Task: estimate the r2SCAN with HSE06 band edges result for a carbon-on-oxygen substitution in BaSi2O5 (barium disilicate) (space group Pnma, No. 62) (on the 4c site with fractional coordinates (0.34, 0.25, 0.04)) (remark: further charges may be stable).
Answer: zero-phonon transition energy for hole capture by the q = -1 defect 3.63 eV, relaxation energy for hole capture in charge state -1 1.27 eV, average phonon energy ⟨ħω⟩ for hole trapping at a defect of charge -1 71 meV, S (Huang–Rhys, lower bound) for h⁺ capture at q = -1 17.9, classical activation energy for non-radiative capture of a hole by the defect with charge -1 1.09 eV and emission peak energy for radiative hole capture in charge state -1 2.36 eV

Q: What does r2SCAN with HSE06 band edges give for Y on Ba's site in Ba3AlF9 (space group Pnma) (site 4c at 0.17 0.25 0.54) (remark: further charges may be stable)?
A: The zero-phonon transition energy for hole capture by the q = -1 defect is 8.03 eV, the relaxation energy for hole capture in charge state -1 is 1.80 eV, the emission peak energy for radiative hole capture in charge state -1 is 6.23 eV and the emission linewidth at room temperature for hole capture by the -1 charge state is 0.75 eV.

Task: estimate the r2SCAN+rVV10 with HSE06 band edges result for a hydrogen-site vacancy in CaHAsO4·H2O (space group Pbcn, No. 60) (Wyckoff 8d, x = 0.19, y = 0.24, z = 0.31).
Answer: 0–0 transition energy for electron capture starting from charge state 0 4.21 eV, lattice relaxation energy for electron capture by the 0 charge state 1.62 eV, mean phonon energy of the q → q − 1 electron-capture transition with q = 0 96 meV, classical energy barrier to non-radiative electron capture by the defect in charge state 0 1.04 eV, emission peak energy for radiative electron capture in charge state 0 2.59 eV and emission linewidth at room temperature for electron capture by the 0 charge state 0.95 eV

Q: What does r2SCAN with HSE06 band edges give for a sulfur-site vacancy in La3ONS2 (space group C2/m, No. 12) (4i position, fractional coordinates 0.37, 0, 0.52) (remark: further charges may be stable)?
A: The zero-phonon transition energy for hole capture by the q = +1 defect is 1.73 eV, the relaxation energy for hole capture in charge state +1 is 0.53 eV, the average phonon energy ⟨ħω⟩ for hole trapping at a defect of charge +1 is 30 meV, the S (Huang–Rhys, lower bound) for h⁺ capture at q = +1 is 17.8, the classical activation energy for non-radiative capture of a hole by the defect with charge +1 is 0.68 eV and the emission peak energy for radiative hole capture in charge state +1 is 1.20 eV.